DFT results

## Y<sub>6</sub>CuAl<sub>2</sub> [P4<sub>2</sub>/mnm]
r²SCAN results
formation energy per atom: -0.2 eV per atom

## Hf0.5Mn0.5B2 [P6/mmm], random alloy
r²SCAN results
formation energy per atom: -0.6 eV per atom

## Al(NH3)2F3 [C2/m]
r²SCAN+rVV10 results
formation energy per atom: -1.6 eV per atom

## Ra<sub>2</sub>CaTe<sub>3</sub> [P-3m1]
r²SCAN+rVV10 results
formation energy per atom: -1.9 eV per atom

## Ag<sub>5</sub>BiF<sub>8</sub> [C2/m]
GGA-PBEsol results
formation energy per atom: -1.3 eV per atom

## CaAgHgCl5 [C2/c]
r²SCAN+rVV10 results
formation energy per atom: -1.4 eV per atom

## lithium strontium orthosilicate [P3<sub>1</sub>21]
r²SCAN results
formation energy per atom: -2.9 eV per atom

## ZrWCoSi<sub>2</sub> [I-4m2]
r²SCAN results
formation energy per atom: -0.4 eV per atom